First-principles data

crystal, symmetry, case, functional, remark, result
IGZO, "P2/m, no. 10", "substitutional N impurity at the O site next to a substitutional Sn impurity at the Ga site, atomically ordered alloy", HSE, -, pair binding energy for Fermi level in the middle of the gap (positive means attraction) 0.19 eV; pair binding energy for Fermi level at the conduction band minimum (positive means attraction) 0.81 eV; pair binding energy for neutral pair from neutral constituents (positive means attraction) 1.68 eV
AcAl(PO₄)₂, "C2/m, no. 12", -, r²SCAN, -, electric field gradient V_zz at P -1.45 ×10²¹ V/m²; η_Q(P) 0.19
thallium thulium sulfide TlTmS₂, "R3̄m, no. 166", -, r2SCAN+rVV10, -, bulk modulus divided by modulus of rigidity 1.73; longitudinal wave speed c_L 3.67 km/s; v_t 2.10 km/s; mean sound velocity v_m 2.33 km/s; Debye temperature 238 K; minimal lattice thermal conductivity (k_min) 0.51 W/m·K
Zr-In-Ga compound ZrIn₂Ga, "I4/mmm, no. 139", -, HSE, -, frequency of the lowest Γ-point optical mode (negative values denote imaginary frequencies) 88.28 cm-1
Ca-Pd-Cu compound Ca₃PdCu, "P2₁/m, no. 11", -, r²SCAN, -, stiffness coefficient c44 23.7 GPa; stiffness coefficient c55 14.8 GPa; stiffness coefficient c66 20.7 GPa; stiffness coefficient c15 -2.6 GPa; stiffness coefficient c25 4.4 GPa; stiffness coefficient c35 -5.6 GPa
Y2Ni4Ga3Sn, P-4m2, -, r²SCAN, -, DOS at E_F with SOC 0.60 per eV per atom
NaCl-type terbium antimonide, -, -, r2SCAN+rVV10, -, DOS at E_F with SOC 0.12 per eV per atom
Au-Al compound AuAl, "P2₁/m, no. 11", "ε_[001] = +1.5%, uniaxial", GGA-PBEsol, -, average volume per atom 16.9 A^3/atom
CuCNS, P63mc, -, SevenNet-0 (machine-learned potential), -, formation enthalpy 0.09 eV atom⁻¹
crystalline TiWC2 on amorphous ZrO2, -, -, r²SCAN, a learned potential made the glass, work function of the separated electrode 3.790 eV; unrelaxed work of separation 1.534 J/m²
MgInCl5, Immm, -, HSE, -, formation enthalpy -1.35 eV atom⁻¹
Mg-Ni-Al compound Mg₂Ni₇Al₁₂, "P6̄, no. 174", -, r²SCAN, -, ω_p 3.41 eV; r.m.s. Fermi speed 4.18 ×10⁵ m/s; product of resistivity and mean free path 21.2 ×10⁻¹⁶ Ω m²; lowest Drude plasma frequency 3.13 eV; maximum plasma energy ħω_p 3.89 eV; ρ_0λ along the best axis 13.8 ×10⁻¹⁶ Ω m²
4H-silicon carbide, -, substitutional Mg impurity at the Si site next to a Si antisite on the C site, HSE, shallow levels aren't counted, lowest stable charge state q_min -2 e
magnesium zinc chromium nitride Mg₂ZnCrN₄, "I4̄2m, no. 121", -, r²SCAN, -, stiffness coefficient c11 212 GPa; stiffness coefficient c12 112 GPa; stiffness coefficient c13 116 GPa; stiffness coefficient c33 210 GPa; stiffness coefficient c44 80.4 GPa; stiffness coefficient c66 89.9 GPa
KErO2, R-3m, "Er vacancy, in the growth that favours it most", r2SCAN with HSE06 band edges, -, defect formation energy with E_F halfway between the VBM and CBM 1.04 eV
NiSi(BO₃)₂, "R3̄, no. 148", -, r2SCAN+U, -, vibrational Helmholtz free energy at 50 K 113 meV atom⁻¹; vibrational Helmholtz free energy at 100 K 113 meV atom⁻¹; vibrational Helmholtz free energy at 200 K 110 meV atom⁻¹; vibrational Helmholtz free energy at 298 K 102 meV atom⁻¹; vibrational Helmholtz free energy at 600 K 50 meV atom⁻¹; vibrational Helmholtz free energy at 1000 K -67 meV atom⁻¹
Laves phase U₂Fe₃Ge, "P6₃/mmc, no. 194", "(101̄0) face, top layer 2 Fe, then U₂Fe", r²SCAN, -, work function φ 3.72 eV
CaSmMgNbO₆, "Pc, no. 7", -, r²SCAN, -, "a-axis lattice thermal conductivity at 300 K (r2SCAN, phonon BTE) 3.45 W/m·K; BTE-calculated b-direction phonon thermal conductivity κ_ph at 300 K in r2SCAN 3.07 W/m·K; lattice thermal conductivity κ_L in the c direction at 300 K from the phonon BTE with the r2SCAN functional 3.53 W/m·K; phonon mean free path at 50% cumulative lattice thermal conductivity at 300 K (BTE, r2SCAN) 44.3 nm; κ_L (avg., isotopically pure, 300 K, r2SCAN-BTE) 3.41 W/m·K; Γ_4ph/Γ_total of heat-carrying phonons at 300 K (r2SCAN, BTE) 6.5 %"
lanthanum nickel gold germanide La₂Ni₄AuGe₃, "P4̄m2, no. 115", -, r²SCAN, -, partial DOS of La 5d states at E_F per eV and La atom 0.71; partial DOS of La 4f states at E_F per eV and La atom 0.086; partial DOS of Ni 3d states at E_F per eV and Ni atom 0.74; partial DOS of Au 5d states at E_F per eV and Au atom 0.18; partial DOS of Ge 4s states at E_F per eV and Ge atom 0.045; partial DOS of Ge 4p states at E_F per eV and Ge atom 0.55
Ta-Ni-Sn compound Ta₂Ni₉Sn, "P4/mmm, no. 123", -, r²SCAN, -, net spin moment μ_S from a spin-orbit calculation 0.97 μB per formula unit
FeRh3, P63/mmc, -, r²SCAN, -, n(Fe 3d) per atom summed over filled states 6.4; barycentre of the filled part of the Fe 3d band referenced to the Fermi energy -3.62 eV; n(Rh 4d) per atom summed over filled states 8.3; barycentre of the filled part of the Rh 4d band referenced to the Fermi energy -2.95 eV
lanthanum yttrium selenide La₂YSe₄, "Cmcm, no. 63", -, r2SCAN+rVV10, -, real permittivity ε′ at 633 nm 5.9; Im(ε) at 633 nm 1.4
MnAs2, Pnnm, -, r²SCAN, -, largest atomic magnetic moment 3.26 μ_B; μ_0M_s 0.00 T; magnitude of the spin polarisation P at the Fermi energy 0.00 %; FM stabilisation energy against the most favourable competing order -34 meV per magnetic atom
YInNb2O8, P2, -, HSE06+BSE, -, binding energy of the first direct exciton 0.470 eV; refractive index at 589 nm including excitonic effects 2.270
SnGe₂Se₆, "C2/c, no. 15", -, r2SCAN+rVV10, -, G-modulus 13.8 GPa; elastic modulus 34.5 GPa; Poisson ratio 0.25; density ρ 4.85 g/cm³; hydrostatic bulk modulus 22.5 GPa; elastic anisotropy (universal index) 2.0
Sr3Au8Sn3, Pnnm, -, r²SCAN, -, imaginary part of the dielectric constant due to interband transitions at 0.5 eV 71; imaginary part of the dielectric constant due to interband transitions at 0.75 eV 55; imaginary part of the dielectric constant due to interband transitions at 1 eV 42; imaginary part of the dielectric constant due to interband transitions at 1.25 eV 31; imaginary part of the dielectric constant due to interband transitions at 1.5 eV 26; imaginary part of the dielectric constant due to interband transitions at 2 eV 19
aluminum gallium niobium oxide AlGaNb₂O₈, "Cm, no. 8", -, HSE12s, -, calculated E_gap 5.26 eV
Pd-Pt-Zn compound Pd₂Pt₆Zn, "P4₂/mnm, no. 136", -, r²SCAN, -, DOS at E_F with SOC 0.98 per eV per atom
Mn-Fe-Co compound Mn₃Fe₂Co, "Cm, no. 8", -, PBEsol+DMFT, -, largest lasting magnetic moment of any d shell in the paramagnetic regime 1.666 μ_B; largest instantaneous d-shell magnetic moment 2.544 μ_B
ErMoO4Br, P-1, -, r²SCAN, -, maximum polar-mode LO frequency ω_LO 982 cm-1
Y₂MnO₄(AsO₄), "I4̄m2, no. 119", "(100) face, top layer 2 O, then Y₂MnO₄As, from the bulk band edges", r2SCAN+U, -, surface ionisation energy 7.08 eV
R-phase Mg₂₃Al₃₀, -, "(0001) face, top layer 3 Al, then 6 Mg", r²SCAN, -, work function φ 3.71 eV